Calculated properties

Tl2MnCl6 in Fm-3m / r²SCAN+U+rVV10 / Curie Weiss temperature: -26 K
4H-SiC covered by P$_{0.9}$Hf$_{0.1}$O$_{2.45}$ / dielectric-dependent PBE0 (remark: a learned potential made the glass) / calculated insulator gap: 9.155 eV
ZrCo$_6$As$_4$ in P-6m2, #187 / DFT (r2SCAN) / nearest neighbours (Co–As): 2.27 Å / nearest neighbours (Zr–As): 2.84 Å
NbMo8 in I4/mmm, -1% biaxial strain in the (001) plane / hybrid DFT (HSE06) / density of states within about 0.2 eV of the Fermi level: 0.412 states/eV per atom
Ni3Cr10O18 in P-3 / r²SCAN+U / energy above hull: 51 meV/atom / density: 5.45 g/cm³
ZnP$_2$N$_4$(02-21) slab in R-3, #148, P-terminated, with N, P and ZnN$_3$ beneath / DFT (r2SCAN) / tensile surface stress averaged over directions: 0.9 N/m
K$_6$HgCl$_8$ in Fm-3m, #225 / hybrid DFT (HSE06) / calculated band gap: 4.15 eV
Nb$_4$W$_2$Mo$_3$ in P-3m1, #164 / TPSS / density of states within about 0.2 eV of the Fermi level: 0.528 states/eV per atom
ZnBeTe2 in Pmn21 / DFT (r2SCAN) / refractive indices for light polarised (along a): 2.702 / refractive indices for light polarised (along b): 2.737 / refractive indices for light polarised (along c): 2.708
LaTi(PO$_4$)$_2$ in C2, #5, at a temperature of 600 K / r²SCAN+U / lattice thermal conductivity within one 100 nm grain (a): 1.5 W/(m K) / lattice thermal conductivity within one 100 nm grain (b): 1.9 W/(m K) / lattice thermal conductivity within one 100 nm grain (c): 1.4 W/(m K)
C12H16Br2O2 in P-1 / r²SCAN+rVV10 / formation energy: -0.19 eV/atom
CuAlSeS in Cc, #9, hole transport / r²SCAN + spin-orbit coupling / highest power factor over relaxation time (300 K): 8.4 ×10¹⁰ W/(m K² s) / highest power factor over relaxation time (600 K): 28 ×10¹⁰ W/(m K² s) / highest power factor over relaxation time (900 K): 44 ×10¹⁰ W/(m K² s)
Ta$_2$NiS$_6$ in Cc, #9 / r²SCAN+rVV10 / density: 5.80 g/cm³ / energy above competing phases: 16 meV/atom / cohesive energy: 5.42 eV/atom / states at Fermi level: 0.09 per eV per atom
ZnPdTeO$_6$ in P-31c, #163 / DFT (r2SCAN) / mean Bader charge (Zn): 1.47 e / mean Bader charge (Pd): 1.53 e / mean Bader charge (Te): 3.38 e / mean Bader charge (O): -1.06 e
trigonal CuScS$_2$(11-20)/rhombohedral CuRhO$_2$(01-12) heterointerface / r²SCAN+rVV10 with HSE06 band edges / valence offset (film less substrate): 0.38 eV / conduction offset (film less substrate): -0.06 eV
Zn$_4$B$_6$O$_{12}$S in I-43m, #217, at a temperature of 300 K / DFT (r2SCAN) / isotopically pure lattice thermal conductivity: 28 W/(m K) / isochoric heat capacity: 2.46 MJ/(m³ K) / heat capacity weighted anharmonic linewidth percent of frequency: 0.93 / cubic forces at classical thermal displacements percent of harmonic: 12